First-principles data

crystal & space group & system & functional & remark & result & expt. \\
\hline
Zn2SnPbSb4 & I-4 & - & SevenNet-l3i5 (machine-learned potential) & - & volume 34 Å³ per atom & - \\
Sb4S3 & R-3m & - & r2SCAN + SOC & The undoped crystal's own electrons and holes change the coefficient by 10 μV/K or more up to 10²⁰ per cm³ at 300 K, up to 10²¹ at 600 K and up to 10²¹ at 900 K, and the second set's often at heavier doping and lower temperature too. Those values, of which some even have their sign reversed, hang on the overlap, and on giving electrons and holes the same relaxation time. r2SCAN can close a real gap. HSE06 gives these bands no gap & undoped conductivity over relaxation time (a, 300 K) 39 ×10¹⁸ per Ω m s; undoped conductivity over relaxation time (a, 600 K) 36 ×10¹⁸ per Ω m s; undoped conductivity over relaxation time (a, 900 K) 36 ×10¹⁸ per Ω m s & - \\
Y2Cr2C3 & C2/m & (010) surface, 8.4 Å film & MACE-MPA-0 (machine-learned potential) & - & surface energy 2.0 J/m² & - \\
Ni3Co & P63/mmc & - & PBEsol+SOC & - & density of states within about 0.4 eV of the Fermi level 1.424 states/eV per atom; largest spin moment on one atom 1.738 μB; largest orbital moment on one atom, in size 0.085 μB & Ni3Co (Fm-3m): ordered moment 1.9 μB (for Co, neutron diffraction) \\
Ba6Zn5 & Immm & - & DFT (r2SCAN) & - & resistivity times mean free path along worst axis 33.5 ×10⁻¹⁶ Ω m²; spin polarisation of current 13 % & - \\
Ni3Ge2 & Pnma & - & DFT (r2SCAN) & - & states at the Fermi level per eV per atom of its element (Ni 3d) 0.65; states at the Fermi level per eV per atom of its element (Ge 4s) 0.045; states at the Fermi level per eV per atom of its element (Ge 4p) 0.33 & - \\
Co2(OH)3Cl & C2/m & - & hybrid DFT (HSE06) & - & electronic permittivity 3.03; refractive index 1.74; birefringence 0.032; reflectance below the gap 0.073; electronic polarisability 9.46 Å³ per formula unit & - \\
Cs4TlNp3O12 & Im-3m & - & DFT (r2SCAN) & - & energy above hull 36 meV/atom; cohesive energy 5.15 eV/atom; density 7.53 g/cm³; formation energy with spin-orbit coupling -2.578 eV/atom & - \\
Sr2CaO3 & P-3m1 & europium-for-calcium substitution, in the growth that favours it most & r2SCAN with HSE06 band edges & - & formation energy with Fermi level at valence band top (charge +2) -3.64 eV; formation energy with Fermi level at valence band top (charge +1) -3.11 eV; formation energy with Fermi level at valence band top (charge 0) 0.01 eV & - \\
GeAsTe & Pnna & - & DFT (r2SCAN) & - & formation energy -0.1 eV per atom & - \\
ZrTi7N8(111) surface & Fm-3m & outermost layer half a layer of Ti, subsurface 4 N & DFT (r2SCAN) & - & work function 3.7 eV & - \\
SrCaMg & I4mm & - & DFT (r2SCAN) & - & colour CIELAB (L*) 85; colour CIELAB (a*) 2; colour CIELAB (b*) 13; colour CIELAB (C*) 14 & - \\
Ba3Sc2O6 & I4/mmm & at 300 K & DFT (r2SCAN) & - & lattice thermal conductivity (a) 5.0 W/(m K); lattice thermal conductivity (b) 5.0 W/(m K); lattice thermal conductivity (c) 3.3 W/(m K) & - \\
hexagonal NiAs(10-10) on top of orthorhombic Ba2ZnAs2(010) & - & - & r2SCAN+rVV10 with HSE06 band edges & this method failed a lab check: a barrier's change between two metals on one substrate & electron barrier 0.898 eV; hole barrier 0.218 eV & - \\
MgHg2Cd2Te5 & I-4m2 & - & r2SCAN + SOC & - & valence spin splitting 0.00 meV; valence spin splitting coefficient α 0.12 eV Å; conduction spin splitting 0.00 meV; conduction spin splitting coefficient α 0.11 eV Å & - \\
Ba3ScIrO6 & R-3c & 193Ir Mössbauer spectroscopy & DFT (r2SCAN) & - & isomer shift against Ir metal (Ir) -1.62 mm/s & - \\
LiBaAs & P-6m2 & - & GW (G₀W₀@PBEsol) & - & calculated smallest direct gap 1.087 eV & - \\
MgIr2Ga3 & Cmmm & - & DFT (r2SCAN) & - & mean Bader basin volume (Mg) 6.9 Å³; mean Bader basin volume (Ir) 26.0 Å³; mean Bader basin volume (Ga) 15.9 Å³ & - \\
TlGaTe2 & I4/mcm & - & r2SCAN+rVV10 & - & mean Bader charge (Tl) 0.49 e; mean Bader charge (Ga) 0.70 e; mean Bader charge (Te) -0.59 e & - \\
C2/m Al2O3(100) on I4/mmm Rb2HgO2(001) & - & - & r2SCAN+rVV10 & - & work of separation 0.28 J/m²; shortest distance across 3.21 Å; interface dipole 1.04 eV & - \\
ZrTi2VN4 & R3m & - & hybrid DFT (HSE06) & - & density of states within about 0.2 eV of the Fermi level 0.386 states/eV per atom & - \\
Na3PaGe2Te6 & C2/m & - & r2SCAN+rVV10 & - & electron density of states mass 22 m_e; effective density of conduction states at 300 K 2.6e+21 per cm³; distance to the next conduction band 0.04 eV; hole mass 0.66 m_e; hole density of states mass 2.2 m_e; effective density of valence states at 300 K 8.4e+19 per cm³ & - \\
Au4AgSn & Cmmm & - & DFT (PBEsol) & - & volume 18 Å³ per atom & - \\
Bi2WO6 & P4_2/mnm & mobile holes (h⁺) & r2SCAN + SOC & - & highest power factor over relaxation time (300 K) 19 ×10¹⁰ W/(m K² s); highest power factor over relaxation time (600 K) 47 ×10¹⁰ W/(m K² s); highest power factor over relaxation time (900 K) 67 ×10¹⁰ W/(m K² s) & - \\
CsTlCuCl6 & C2 & - & r2SCAN+U+rVV10 & - & other spins edge below the valence band top 0.24 eV; other spins edge above the conduction band bottom 0.90 eV & - \\
LaY2MgAu4 & R-3m & - & DFT (r2SCAN) & - & shear modulus 20.2 GPa; Young's modulus 55.4 GPa; Poisson ratio 0.37; density 10.1 g/cm³; hydrostatic bulk modulus 69.1 GPa; universal anisotropy index 1.1 & - \\
La2Ir5Si4 & Fmmm & - & DFT (r2SCAN) & - & calculated band gap 0.0 eV & - \\
YScPt & P-62m & (10-10) surface, 18.3 Å film & PET-OMAD-S (machine-learned potential) & - & surface energy 1.2 J/m² & - \\
Sc5NiZn4 & P4/mmm & - & DFT (r2SCAN) & - & reflectance (450 nm) 44 %; reflectance (550 nm) 44 %; reflectance (633 nm) 45 %; reflectance (650 nm) 46 % & - \\
Cs2Ce(PO4)2 & P-3m1 & - & DFT (r2SCAN) & - & electron density of states mass 38 m_e; effective density of conduction states at 300 K 5.9e+21 per cm³; distance to the next conduction band 0.12 eV; hole mass 6.4 m_e; hole density of states mass 17 m_e; effective density of valence states at 300 K 1.7e+21 per cm³ & - \\
HfPd6Zn5 & Cmmm & - & DFT (r2SCAN) & - & permittivity at 633 nm (ε1) 0.27; permittivity at 633 nm (ε2) 20 & - \\
CaCu2GaSi & Imm2 & - & DFT (r2SCAN) & - & reflectance (450 nm) 52 %; reflectance (550 nm) 52 %; reflectance (633 nm) 48 %; reflectance (650 nm) 49 % & - \\